Calculations on the (011) surface of CsBaBiUO7 in Imma with r2SCAN meta-GGA (remark: may be polar) yield a surface energy of 0.72 J/m².
With r2SCAN+rVV10, we obtain for the (121) face of CdSnAsP in I212121 a surface energy of 0.79 J/m².
Calculations on the (100) surface of SrSiO3 in P-1 (ending in O over O and Sr) with r2SCAN meta-GGA yield a surface energy of 0.78 J/m².
Calculations on the (100) surface of Ba4LaO5 in I4 with r2SCAN meta-GGA yield a surface energy of 0.52 J/m².
Calculations on the (110) face of RuRh3 in P4/mmm (7.5 Å thick film) with SCAN+rVV10 (remark: doubtful: it includes the strain energy of another functional's geometry) yield a surface energy of 3.23 J/m².
Calculations on the (001) surface of FeVO4 in Cmcm with r2SCAN meta-GGA yield a surface energy of 0.67 J/m².
With r2SCAN meta-GGA, we obtain for the (100) face of MoSn5 in I4/mcm (7.1 Å thick film) a surface energy of 0.73 J/m².
With mBEEF, we obtain for the (100) surface of NbPd2 in I4/mmm (10.0 Å film) (remark: doubtful: it includes the strain energy of another functional's geometry) a surface energy of 2.37 J/m².